First-principles data

When Nb4CN2 (I4/mmm) (spin-orbit: if heavy) is calculated with anisotropic Eliashberg theory in r²SCAN, the superconducting temperature by anisotropic Eliashberg theory in r2SCAN, with any correction for spin-orbit coupling is 13.0 K.
We ran anisotropic Eliashberg theory in r²SCAN on Zn3GaO4 (I-42m) and found that its superconducting temperature by anisotropic Eliashberg theory in r2SCAN, with any correction for spin-orbit coupling is 0.0 K.
When Ti3N (P6_322) (spin-orbit: if heavy) is calculated with anisotropic Eliashberg theory in r²SCAN, the superconducting temperature by anisotropic Eliashberg theory in r2SCAN, with any correction for spin-orbit coupling is 0.0 K.
We ran anisotropic Eliashberg theory in r²SCAN on Zr4C3O (Cmmm) and found that its superconducting temperature by anisotropic Eliashberg theory in r2SCAN, with any correction for spin-orbit coupling is 0.7 K.